DFT results

[GGA-PBEsol] La6Sb3Se2S (C2/m), under uniaxial strain of -1.5% in the [010] direction: wavenumber of the lowest-lying optical phonon at the Brillouin zone centre (negative if imaginary) = 57.88 1/cm
[BEEF-vdW] BiSAt (P21/m): wavenumber of the lowest-lying optical phonon at the Brillouin zone centre (negative if imaginary) = 34.02 1/cm
[GGA-PBEsol] Ti-Hf-Al compound Ti3HfAl8 (P3m1): wavenumber of the lowest-lying optical phonon at the Brillouin zone centre (negative if imaginary) = 108.8 1/cm
[HSE] yttrium rhodium copper silicide YRhCuSi2 (I-4m2): wavenumber of the lowest-lying optical phonon at the Brillouin zone centre (negative if imaginary) = 137.3 1/cm